Computed values

r2SCAN predicts that Ag4Zn in Immm has a stiffness matrix element C44 of 40.8 GPa, a stiffness matrix element C55 of 14.2 GPa and a stiffness matrix element C66 of 48.9 GPa.